At the r2SCAN+rVV10 level, Tl2HfCl6 (space group Fm-3m) shows a volume of 26.9 A^3/atom.